First-principles data

We ran CHGNet 0.3.0 (machine-learned potential) on lead metastannate (space group C2/m) and found that its unit cell volume (Z = 4) is 309.5 Å³.
We ran SevenNet-l3i5 (machine-learned potential) on Pt5InAs (space group P4/mmm) and found that its unit cell volume is 118.3 Å³, its number of atoms in the cell is 7 and its volume per atom is 16.90 Å³.